r2SCAN gives LiBaSr2Sc2GaAs2O5 (space group Imma, #74) a total spin moment of 0.00 μB per formula unit.
r²SCAN+SOC predicts that tetragonal Mn3Ge (remark: not the ground state; doubtful) has a magnetic moment of 9.00 μB per formula unit.
PBE predicts that Mn3Co3Ge2S (space group P-62m) has a total moment μ_tot of 10.32 μB per formula unit.
r²SCAN+rVV10 predicts that PtTl (space group P6_3/mmc, #194) has a total magnetization per formula unit of 0.00 Bohr magnetons.